Computed values

* Sc3Co4Al (I4/mmm, tetragonal): r²SCAN energy above competing phases 30 meV/atom, states at Fermi level 0.29 per eV per atom
* AlAsO4 (P2/c, monoclinic): r²SCAN energy above competing phases 33 meV/atom
* CeBC3 (Pbam, orthorhombic): PBE energy above competing phases 18 meV/atom, cohesive energy 7.10 eV/atom, states at Fermi level 0.90 per eV per atom
* Li2ZrGe2O7 (P-1, triclinic): r²SCAN energy above competing phases 62 meV/atom
* AuCrS2 (P63/mmc, hexagonal): r²SCAN energy above competing phases -61 meV/atom
* Ti3RhB4 (Pmmm, orthorhombic): PBE energy above competing phases 8 meV/atom
* AcNiSn2 (Cmcm, orthorhombic): r²SCAN energy above competing phases -32 meV/atom, states at Fermi level 0.45 per eV per atom
* Ba2Mn2SnAs4 (P-4m2, tetragonal): r2SCAN+rVV10 energy above competing phases 41 meV/atom
* LiSr2Sn3 (P6/mmm, hexagonal): r2SCAN+rVV10 energy above competing phases 36 meV/atom, states at Fermi level 0.29 per eV per atom
* antiperovskite Mn3IrN: r²SCAN energy above competing phases -1 meV/atom, states at Fermi level 0.31 per eV per atom
* U2BC2 (I4/mmm): r²SCAN energy above competing phases -23 meV/atom, states at Fermi level 0.67 per eV per atom
* Mn4Cu3As4 (I-42m): r²SCAN energy above competing phases 27 meV/atom, states at Fermi level 0.17 per eV per atom
* Sb2O3 (Cmc21, orthorhombic): r2SCAN+rVV10 energy above competing phases 20 meV/atom
* HfMnH7 (R3m, rhombohedral): r²SCAN energy above competing phases 20 meV/atom
* LiLaSiO4 (Cc, monoclinic): r²SCAN energy above competing phases -1 meV/atom
* TeS2 (C2, monoclinic): r2SCAN+rVV10 energy above competing phases 39 meV/atom